DFT results

tetragonal WNi₆Al (1 1 2) (space group P4/mmm) | r2SCAN (remark: on (112), S nearest to W, H to Ni) | r2SCAN E_act for H₂S_ads dissociation: 0.21 eV | TS energy for H₂S bond scission calculated with the r2SCAN meta-GGA: -0.649 eV